Calculated properties

r²SCAN+U predicts that CuMgCoO₄ in No. 74 (T = 600 K) has a frequency ω at which the normalized cumulative κ_L reaches 50% of 89 cm-1 and a frequency ω at which the normalized cumulative κ_L reaches 90% of 228 cm-1.
r2SCAN gives Na₂UTe₂O₁₀ in No. 12 (T = 300 K) a frequency ω at which the normalized cumulative κ_L reaches 50% of 57 cm-1 and a frequency ω at which the normalized cumulative κ_L reaches 90% of 486 cm-1.
r²SCAN+rVV10 predicts that Mg₂Al₂Te₂Se₃ in No. 164 (T = 600 K) has a frequency ω at which the normalized cumulative κ_L reaches 50% of 54 cm-1 and a frequency ω at which the normalized cumulative κ_L reaches 90% of 100 cm-1.
r2SCAN predicts that Cu6WSiS8 in P63mc (at 300 K) has a frequency ω at which the normalized cumulative κ_L reaches 50% of 35 cm-1 and a frequency ω at which the normalized cumulative κ_L reaches 90% of 52 cm-1.
r²SCAN+U predicts that delafossite CoPdO2 in R-3m (at 300 K) has a frequency ω at which the normalized cumulative κ_L reaches 50% of 119 cm-1 and a frequency ω at which the normalized cumulative κ_L reaches 90% of 287 cm-1.
r2SCAN predicts that NaBa₄Sb₃O₁₂ in No. 229 (T = 600 K) has a frequency ω at which the normalized cumulative κ_L reaches 50% of 54 cm-1 and a frequency ω at which the normalized cumulative κ_L reaches 90% of 248 cm-1.
r2SCAN predicts that alpha-cadmium(II) chromate (T = 600 K) has a frequency ω at which the normalized cumulative κ_L reaches 50% of 47 cm-1 and a frequency ω at which the normalized cumulative κ_L reaches 90% of 178 cm-1.
r2SCAN gives Ba2IrTaO6 in Fm-3m (at 600 K) a frequency ω at which the normalized cumulative κ_L reaches 50% of 85 cm-1 and a frequency ω at which the normalized cumulative κ_L reaches 90% of 309 cm-1.